First-principles data

NbVMo2 (F-43m) was studied in GGA-PBEsol, where its bulk modulus equals 237 GPa.
Co2PdS4 (Imma) (u: 10.0, j: 1.3, double counting: fixed, bands: pbesol, kelvin: 600) was studied in PBEsol+DMFT at 600 K with U = 10 eV, J = 1.3 eV and a fixed double counting, where its magnetic ions' share of the states at the poorer edge of the gap by DMFT, taken as 0 if there is no gap or a wide band sets it equals 0.00 %.
Si on Mg's site in Mg2Si2As3P (C2) was studied in r2SCAN with HSE06 band edges, where its unpaired electrons (charge +2) equals 0.00, its unpaired electrons (charge +1) equals 1 and its unpaired electrons (charge 0) equals 0.00.
Li2CaPuS4 (I-4m2) was studied in r2SCAN meta-GGA, where its energy above hull equals 30 meV/atom, its cohesive energy equals 4.38 eV/atom, its density equals 4.23 g/cm³ and its formation energy with spin-orbit coupling equals -1.852 eV/atom.
TmP5 (P2_1/m) was studied in r2SCAN meta-GGA, where its electrons per atom (filled shells, Tm 5d) equals 1.9, its band centre from the valence band top (filled shells, Tm 5d) equals -2.92 eV, its electrons per atom (filled shells, P 3p) equals 3.5 and its band centre from the valence band top (filled shells, P 3p) equals -3.84 eV.
Ba2LaUO6 (R-3) was studied in r2SCAN+U, where its energy above hull equals 0.0 meV/atom and its density equals 7.03 g/cm³.
RhAu2Sn4 (C2/m) was studied in r2SCAN meta-GGA, where its interband ε2 (0.5 eV) equals 86, its interband ε2 (0.75 eV) equals 58, its interband ε2 (1 eV) equals 36, its interband ε2 (1.25 eV) equals 34, its interband ε2 (1.5 eV) equals 28 and its interband ε2 (2 eV) equals 24.
Within HSE06 hybrid DFT, a Ge-for-Si substitution adjacent to antisite Si on the C sublattice in 4H-SiC (remark: Ge_Si–Si_C(+1) can rearrange into a lower defect) is found to have a binding energy (positive if they attract) (Fermi level at the valence band's top) of 0.10 eV.
Within r2SCAN meta-GGA, LuCo2 (P6_3/mmc) is found to have a shear modulus of 16 GPa and a Young's modulus of 47 GPa.
Within HSE06 hybrid DFT, Al2VO5 (Cmcm) is found to have a volume of 10.0 Å³/atom.
Within r2SCAN meta-GGA, CaSc2O4 (Pnma) is found to have a mean static permittivity of 19.8, a mean polar phonon of 77 meV and a mean phonon of 44 meV.
GeSi4C5 (I-4m2) was studied in GGA-PBEsol, where its elastic constant C33 equals 372.4 GPa, its elastic constant C44 equals 229.9 GPa, its Poisson's ratio (Hill average) equals 0.174, its Vickers hardness (empirical estimate) equals 26.94 GPa, its longitudinal speed of sound in a polycrystal equals 10.87 km/s and its transverse speed of sound in a polycrystal equals 6.828 km/s.
Within r2SCAN meta-GGA, NaSc2Mg2B6 (P-6m2) is found to have a computed band gap of 0.00 eV.
Within r2SCAN+rVV10 shifted to the HSE06 gap, KAl2Br8 (P-1) is found to have a refractive index at long wavelengths of 1.85, an electronic permittivity of 3.42, a refractive index at 589 nm of 1.80, a birefringence at long wavelengths of 0.306, a birefringence at 589 nm of 0.247 and an onset of direct absorption at 1 per μm of 1.65 eV.
Within r2SCAN meta-GGA, the Zr5Ge3/Si (001) contact is found to have an interface energy of 0.44 J/m².
HfRh2Sn2 (Pmmn) was studied in r2SCAN meta-GGA, where its resistivity times mean free path along worst axis equals 94.4 ×10⁻¹⁶ Ω m².
Within r2SCAN+rVV10, Rb2Ge2S5 (C2/c) is found to have an electron density of states mass of 0.81 m_e, an effective density of conduction states at 300 K of 1.8e+19 per cm³, a distance to the next conduction band of 0.01 eV, a hole mass of 3.5 m_e, a hole density of states mass of 6.1 m_e and an effective density of valence states at 300 K of 3.7e+20 per cm³.
Within r2SCAN meta-GGA, Ba2NiRhIn4 (Amm2) is found to have a states at the Fermi level per eV per atom of its element (Ba 5d) of 0.39, a states at the Fermi level per eV per atom of its element (Ni 3d) of 0.47, a states at the Fermi level per eV per atom of its element (Rh 4d) of 0.53, a states at the Fermi level per eV per atom of its element (In 5s) of 0.051 and a states at the Fermi level per eV per atom of its element (In 5p) of 0.43.
Within r2SCAN meta-GGA, CaYZnAl (P4mm) is found to have a field gradient Vzz (Ca) of -0.74 ×10²¹ V/m², a field gradient's asymmetry (Ca) of 0.00, a quadrupole coupling size (Ca) of 0.733 MHz, a highest NQR line (Ca) of 0.157 MHz, a field gradient Vzz (Y) of 2.83 ×10²¹ V/m² and a field gradient's asymmetry (Y) of 0.00.
the pyrochlore Tl2Mn2O7(331) surface was studied in r2SCAN meta-GGA, where its surface energy equals 1.26 J/m2.
Within r2SCAN meta-GGA, TiGeO4 (I-4m2) is found to have a density of 4.628 g/cm³ and a mean distance to the nearest neighbour of 1.897 Å.
Within r2SCAN with HSE06 band edges, the Al self-interstitial in AlN (P4_2/mnm) is found to have a transition level above valence band (+3/+2) of 3.75 eV, a transition level below conduction band (+3/+2) of 1.45 eV, a transition level above valence band (+2/+1) of 3.92 eV, a transition level below conduction band (+2/+1) of 1.28 eV, a transition level below conduction band (+1/0) of 0.47 eV and a transition level above valence band (0/-1) of 4.77 eV.
Interstitial Br in NaBr·2H2O (P21/c) was studied in r2SCAN+rVV10 with HSE06 band edges, where its zero phonon line (electron capture at charge 0) equals 3.64 eV, its mean phonon energy (electron capture at charge 0) equals 68 meV and its emission width at 300 K (electron capture at charge 0) equals 0.82 eV.
La4N2Se3 (C2/c) (600 K) was studied in r2SCAN+rVV10, where its frequency below which heat is carried (50%) equals 44 cm-1 and its frequency below which heat is carried (90%) equals 152 cm-1.
Within r2SCAN meta-GGA, LaCoGeN (P4/nmm) is found to have a shear modulus of 72.7 GPa, a Young's modulus of 187 GPa, a Poisson ratio of 0.28, a density of 7.45 g/cm³, a hydrostatic bulk modulus of 144 GPa and a universal anisotropy index of 0.07.
MgZn2(AsO4)2 (P2_1/c) (600 K) was studied in r2SCAN meta-GGA, where its median free path (heat carriers) equals 5.8 nm, its median speed (heat carriers) equals 2.4 km/s and its median lifetime (heat carriers) equals 2.1 ps.
ZrNi5Si (P4/mmm) was studied in r2SCAN meta-GGA, where its width of hyperbolic range equals 0.00 eV and its mean interband ε2 from 800 to 2500 nm equals 31.
LaCuSnSe3 (P2_1/m) was studied in r2SCAN+rVV10, where its energy of formation equals -1.13 eV/atom.
Within r2SCAN meta-GGA, CaSc3Ru2 (P4/mmm) is found to have a plasma frequency of 3.78 eV, a rms Fermi velocity of 4.64 ×10⁵ m/s, a resistivity times mean free path of 17.8 ×10⁻¹⁶ Ω m², a lowest plasma frequency of 3.34 eV, a highest plasma frequency of 4.53 eV and a resistivity times mean free path along best axis of 13.6 ×10⁻¹⁶ Ω m².
Within r2SCAN+U, Sr2InWO6 (P21/c) is found to have a gap slope with pressure of -8.3 meV/GPa, a computed gap slope with log volume of 1.31 eV, a computed least direct gap slope with log volume of 1.31 eV, a log moment slope with log volume of 0.20 and a hydrostatic bulk modulus of 158 GPa.
Within EAM (force field), ZrAgAl2 (P4/mmm) is found to have a lowest optical phonon at the zone centre (negative if imaginary) of 91.24 cm⁻¹.
Within HSE06 hybrid DFT, an O-for-N substitution in Ba2RhAgN (P4/mmm) (1/6 substitution) is found to have a density of states within about 0.4 eV of the Fermi level of 0.337 states/eV per atom.